Computed values

Calculations on Pd3Rh (#12) with GGA-PBEsol yield a shortest Rh nearest-neighbor distance of 2.694 Å.